Simulation summary

At the SevenNet-l3i5 (machine-learned potential) level, WMoGeSi₃ (Amm2) shows a unit-cell volume (12 atoms) of 168.9 Å³ and a volume per atom of 14.08 Å³.